Calculated properties

When CaZn2P2 (P-3m1) is calculated with PBEsol, the unit-cell volume (5 atoms) is 92.66 Å³ and the volume per atom is 18.53 Å³.
We ran r2SCAN+U on LiPu4O12 (P-1) and found that its volume of the conventional unit cell is 261.8 Å³ and its number of formula units Z is 1.
We ran PET-OMat-S (machine-learned potential) on TaRuCu2 (P4/mmm) and found that its conventional cell volume is 55.54 Å³ and its number of formula units Z is 1.
We ran r2SCAN on ReRu2Si (Fm-3m) (remark: doubtful) and found that its cell volume is 222.3 Å³, its number of formula units Z is 4 and its volume per atom is 13.89 Å³.